DFT results

DFT-r2SCAN predicts that CsLaSiO4 in P21/m has a hole mass along the b-axis of 3.4 m0, a hole effective mass at 15° from [101] of 17 m0 and a hole effective mass at 3° from [10−1] of 40 m0.
r²SCAN+rVV10 predicts that BiCl6Tl3 in P42/m, no. 84 has an ab-plane hole mass of 0.79 m0 and a hole mass parallel to the c-axis of 2.0 m0.